Computed values

crystal  space group  case  functional  result
CrFe₁₄Al  P4/mmm  -  r2SCAN  total magnetic moment per atom 2.07 μ_B/atom
BaGa₂Se₄  Cccm  selenium-site vacancy, crystallographic site 8l, atomic coordinates 0.24, 0.91, 0  r²SCAN+rVV10 with HSE06 band edges  trap level Et − Ev (2+/1+) 0.89 eV; trap depth Ec − Et (2+/1+) 1.92 eV; trap level Et − Ev (1+/0) 1.10 eV; trap depth Ec − Et (1+/0) 1.71 eV; trap level Et − Ev (0/1-) 2.62 eV; trap depth Ec − Et (0/1-) 0.19 eV
CaRh₂B₂  Fddd  -  r2SCAN  elastic stiffness C44 61.6 GPa; elastic stiffness C55 74.3 GPa; elastic stiffness C66 76.4 GPa
Ca₂Pt₄CuGe₃  P4̄m2  -  r2SCAN  average Bader volume of Ca 13.3 Å^3; average Bader volume of Pt 23.6 Å^3; average Bader volume of Cu 13.3 Å^3; average Bader volume of Ge 16.0 Å^3
CaMg₆NiO₈  P4/mmm  calculated at 300 K  r²SCAN+U  median mean free path of heat carriers 97 nm; median vg of heat-carrying phonons 5.3 km/s; median phonon lifetime (heat-carrying modes) 20 ps
GdTc₃O₁₂  R3c  -  r2SCAN  2p orbital population per O atom (occupied states) 4.6; occupied O 2p band center relative to the valence band maximum -1.60 eV
La₂Pt₂Cu  C2/m  -  r2SCAN  plasma energy ħω_p 2.93 eV; Fermi-surface rms average of vF 3.76 ×10⁵ m/s; electrical resistivity times electron MFP 23.5 ×10⁻¹⁶ Ω m²; smallest intraband plasma frequency 2.51 eV; largest principal plasma frequency 3.14 eV; ρλ along the most favorable axis 20.6 ×10⁻¹⁶ Ω m²
Sc3RuGa2  P4/mmm  (101) surface, ending in ScGa over ScRu  r2SCAN  mean in-plane tensile surface stress 1.8 N/m
SnS₂ (0001) [P3̄m1]/NaBr (100) [Fm3̄m] interface  -  -  r²SCAN+rVV10 with HSE06 band edges  valence-band edge of SnS₂ above that of NaBr -0.484 eV; conduction-band edge of SnS₂ above that of NaBr -3.54 eV
Hg₂BeTe₃  Cmc2₁  beryllium-site lithium  r²SCAN+rVV10 with HSE06 band edges  trap level Et − Ev (0/1-) 0.02 eV; trap depth Ec − Et (0/1-) 1.20 eV
Rb₃IO₅  Cmcm  mobile electrons  HSE06+SOC  thermoelectric power at 300 K and a carrier density of 1e+18 cm⁻³ -417 μV K⁻¹; thermoelectric power at 300 K and a carrier density of 1e+19 cm⁻³ -225 μV K⁻¹; thermoelectric power at 300 K and a carrier density of 1e+20 cm⁻³ -76 μV K⁻¹
Zr₂TiNiIr₂Al₃  Amm2  -  r2SCAN  plasma energy ħω_p 1.81 eV; Fermi-surface rms average of vF 2.47 ×10⁵ m/s; electrical resistivity times electron MFP 41.9 ×10⁻¹⁶ Ω m²; smallest intraband plasma frequency 0.90 eV; largest principal plasma frequency 2.72 eV; ρλ along the most favorable axis 20.7 ×10⁻¹⁶ Ω m²
La4Ir3Cu  Pmm2  -  PET-OMat-S (machine-learned potential)  minimum optical phonon frequency ω_min at the Γ point (imaginary modes negative) 32.85 cm⁻¹
ZrRu2Sn  Fm-3m  +0.5% biaxial strain in the (001) plane  PBEsol  DOS within ~0.2 eV of EF 0.110 states/eV per atom; E(ε) − E(0) 0.986 meV atom⁻¹; average in-plane normal stress (+ tensile, − compressive) 1.925 GPa
Rb₂AsOF₅  I4mm  -  r2SCAN  DOS effective mass md* of the conduction band 0.81 m_0; Nc at 300 K 1.8e+19 cm⁻³; CB1–CB2 separation 3.49 eV; effective mass (holes) 6.8 m_0; effective hole mass for density of states calculations 19 m_0; NV (300 K) 2.1e+21 cm⁻³
MnAl2SeS3  P1  at 300 K  r2SCAN  3rd-order/2nd-order force ratio in percent for thermal displacements with classical statistics 18; four-phonon percentage of the total scattering rate of heat-carrying phonons 7; percentage contribution of tunneling to thermal conductivity 1
PtAlCrO₆  P4₂nm  calculated at 300 K  r2SCAN  median mean free path of heat carriers 130 nm; median vg of heat-carrying phonons 4.0 km/s; median phonon lifetime (heat-carrying modes) 29 ps
HoMn12  I-4m2  -  r2SCAN  elastic stiffness C11 176 GPa; elastic stiffness C12 -1.5 GPa; elastic stiffness C13 30.9 GPa; elastic stiffness C33 134 GPa; elastic stiffness C44 66.6 GPa; elastic stiffness C66 42.9 GPa
Li₃Sc₂PuTe₆  C2/m  -  r²SCAN+rVV10  dNN(Li–Te) 2.91 Å; dNN(Sc–Te) 2.94 Å; dNN(Pu–Te) 3.10 Å
MgIrSn₂  Cmcm  uniaxial strain ∥ [001]: +3%  r²SCAN+rVV10  DOS within ~0.2 eV of EF 0.261 states/eV per atom
Rb₂Fe₂Br₇  P1  -  r²SCAN+U+rVV10  4p orbital population per Rb atom (occupied states) 6.0; occupied Rb 4p band center relative to the valence band maximum -10.00 eV; 3d orbital population per Fe atom (occupied states) 6.1; occupied Fe 3d band center relative to the valence band maximum -5.01 eV; 4p orbital population per Br atom (occupied states) 5.6; occupied Br 4p band center relative to the valence band maximum -2.25 eV
α-BaTi(PO₄)₂  -  mobile electrons  r²SCAN+SOC  maximum PF/τ at 300 K 17 ×10¹⁰ W/(m K² s); maximum PF/τ at 600 K 20 ×10¹⁰ W/(m K² s); maximum PF/τ at 900 K 20 ×10¹⁰ W/(m K² s)
C₃₆H₂₄N₆O₈S₄Zn₂  P1̄  -  r²SCAN+rVV10  average net Bader charge per N atom -1.31 e; average net Bader charge per H atom 0.08 e; average net Bader charge per Zn atom 1.38 e; average net Bader charge per C atom 0.36 e; average net Bader charge per O atom -1.26 e; average net Bader charge per S atom 0.10 e
Cs3MnH5  I4/mcm  -  r2SCAN  distance to the convex hull 0.0 meV atom⁻¹; E_coh 2.14 eV/atom; mass per unit volume 3.49 g/cm^3